trigonal In₄Cu₃Ni₅ in P3m1, no. 156 by GGA-PBEsol → cell volume 164.6 Å³, number of formula units Z 1, volume per atom 13.71 Å³
monoclinic HfGe₂F₈ in C2/m, no. 12 by r2SCAN+D4 → volume of the conventional unit cell 339.7 Å³, number of atoms in the cell 22
orthorhombic Sn₂Au₂AgIn in Immm, no. 71 by GGA-PBE → conventional cell volume 269.0 Å³, number of atoms in the cell 12
trigonal Mg₂CaP₂ in P3̄m1, no. 164 by GGA-PBE → volume of the conventional unit cell 108.7 Å³, number of atoms in the cell 5
rhombohedral ReNa₂I₆ in R3̄, no. 148 by rev-vdW-DF2 → cell volume V (hexagonal axes) 963.7 Å³, number of atoms in the cell 27
hexagonal AlCuCa in P6̄2m, no. 189 by LDA → unit cell volume (Z = 3) 167.0 Å³, volume per atom 18.56 Å³
monoclinic selenium monosulfide in C2, no. 5 by MACE-MPA-0+D3(BJ) (machine-learned potential) (remark: doubtful: it relaxed to a cell whose proportions differ from the given one's by over 8%) → cell volume 327.1 Å³, number of atoms in the cell 12, volume per atom 27.26 Å³
orthorhombic SnAu₃Ag₅ in Imm2, no. 44 by GGA-PBEsol → volume of the unit cell 312.8 Å³, number of atoms in the cell 18
trigonal AlIn₂N₃ in P3m1, no. 156 by LDA → unit-cell volume (Z = 1) 81.22 Å³
CaY4Hg2Te2 in Cmce by r2SCAN+rVV10 → unit cell volume (36 atoms) 1004 Å³, volume per atom 27.88 Å³
half-Heusler MgLiSb by GGA-PBEsol → unit cell volume 287.6 Å³, number of atoms in the cell 12
tetragonal NiPt₂Fe₃ in P4/mmm, no. 123 by HSE (remark: doubtful: the cells may be in different spin or electronic states, so their differences needn't come from the stated change) → volume of the conventional unit cell 80.98 Å³, number of formula units Z 1
CrTe2 in P63/mmc by LDA (remark: not the ground state; doubtful) → unit cell volume (6 atoms) 140.4 Å³, volume per atom 23.39 Å³
tetragonal PdPt₂Co in P4/mmm, no. 123 by MACE-MPA-0 (machine-learned potential) → unit cell volume (4 atoms) 58.14 Å³
LaRh6Si4 in P-6m2 by r²SCAN → unit cell volume 162.4 Å³, number of atoms in the cell 11, volume per atom 14.76 Å³
rhombohedral Ni₆Mn₇Li₇Ge₇ in R3, no. 146 by r²SCAN → cell volume V (hexagonal axes) 1023 Å³, number of formula units Z 3, volume per atom 12.63 Å³